Simulation summary

Crystal; Space group; Theory; Result
ordered CsGe0.25Si0.75; P-43n, cubic; r2SCAN meta-GGA; volume 40 Å³/atom
KCoMnCl6; P1, triclinic; r2SCAN+U+rVV10; largest spin moment within a sphere 3.80 μB